AuNbI₆ [P3̄1c] / r2SCAN+rVV10 / unit cell volume (Z = 2) 549.6 Å³
Na₄Li₂ZrTi₃Te₉ [P3m1] / r²SCAN / cell volume V 507.5 Å³ / number of formula units Z 1
GaIn₃As₂Sb₂ [Pm] / r2SCAN+rVV10 / unit-cell volume 238.4 Å³ / number of formula units Z 1
AgBiOSe [P4/nmm] / r2SCAN+D3(BJ)-ATM / conventional cell volume 150.4 Å³ / number of atoms in the cell 8 / volume per atom 18.80 Å³